Calculated properties

Task: estimate the r2SCAN+rVV10 with HSE06 band edges result for an YN(100)/AlInP<sub>2</sub>(001) [zincblende (100)] stack.
Answer: CBO (YN relative to AlInP<sub>2</sub>) -1.76 eV

Task: estimate the r2SCAN+rVV10 with HSE06 band edges result for a CuCl(110)/Si(110) stack, coincidence cell 2 (remark: this method missed its lab check).
Answer: CBO (CuCl relative to Si) 1.21 eV

Task: estimate the r2SCAN+rVV10 with HSE06 band edges result for a CuInS<sub>2</sub>(110)/AlP(110) stack (remark: this method missed its lab check).
Answer: CBO (CuInS<sub>2</sub> relative to AlP) -0.70 eV

Q: What does r2SCAN+rVV10 with HSE06 band edges give for P-43m Cu3TaSe4(110) on I-42m Cu2CdSnTe4(101)?
A: The CBO (Cu<sub>3</sub>TaSe<sub>4</sub> relative to Cu<sub>2</sub>CdSnTe<sub>4</sub>) is 1.32 eV.